When rhombohedral HfZrTiN2 (R3m, No. 160) is calculated with r²SCAN, the product of resistivity and electron mean free path along the c direction is 15.29 10⁻¹⁶ Ω m². When rhombohedral KInBa2Br6 (R3, No. 146) is calculated with SCAN0, the computed smallest direct gap is 5.421 eV. We ran r²SCAN on the Be–N complex (Be_{B}–N_{B}) in h-boron nitride (P63/mmc, No. 194) and found that its (+/0) charge transition level above the VBM is 1.12 eV and its (0/−) charge transition level above the VBM is 2.71 eV. When a missing Cu atom in monoclinic Cu2MgSiSeS3 (Cm, No. 8) is calculated with r²SCAN with HSE06 band edges, the (0/−) charge transition level above the VBM is 0.17 eV and the (0/−) charge transition level below the CBM is 2.52 eV. We ran r²SCAN on tetragonal TaNb2V (P4/mmm, No. 123) and found that its real part of the relative permittivity at 633 nm is -2.5 and its optical dielectric constant (imaginary part, 633 nm) is 23. When monoclinic AgAsOSe (P21, No. 4) is calculated with r²SCAN, the conduction-band effective mass is 0.76 m₀. We ran r²SCAN+rVV10 on I41md NbP(101) on P-3m1 MgAl2C2(0001) (remark: this method failed a lab check: work of separation) and found that its interfacial work of separation is 1.57 J m⁻². When monoclinic BiNiIn2S6 (P21/m, No. 11) is calculated with r²SCAN+rVV10, the hull distance is 127 meV atom⁻¹, the E_coh is 3.62 eV atom⁻¹, the D_calc is 4.80 g/cm³ and the ΔHf (incl. SOC) is -0.470 eV atom⁻¹.